Calculated properties

La<sub>2</sub>YFeBi (P4/mmm) by r²SCAN+rVV10 → energy above hull (E<sub>hull</sub>) 189 meV/atom, cohesive energy per atom 4.43 eV/atom, electronic DOS g(E<sub>F</sub>) 0.68 per eV per atom, bare Sommerfeld coefficient 8.00 mJ/(mol K²), density ρ 7.58 g/cm³, SOC-corrected formation energy -0.354 eV/atom
Ni<sub>6</sub>CuAl<sub>3</sub> (P2<sub>1</sub>/m) by DFT (r2SCAN) → energy above hull (E<sub>hull</sub>) 51 meV/atom, cohesive energy per atom 4.67 eV/atom, electronic DOS g(E<sub>F</sub>) 0.52 per eV per atom, bare Sommerfeld coefficient 12.4 mJ/(mol K²), density ρ 7.32 g/cm³